Calculated properties

CmMnSbO (P4/nmm, no. 129), antimony-121 Mössbauer spectra | r²SCAN | isomer shift (IS) at the Sb site relative to InSb: 1.23 mm/s | quadrupole coupling eQV_zz at the Sb site: 1.30 mm/s | Vzz at the Sb nucleus: -2.96 ×10²¹ V/m² | Sb-site field-gradient asymmetry parameter: 0.12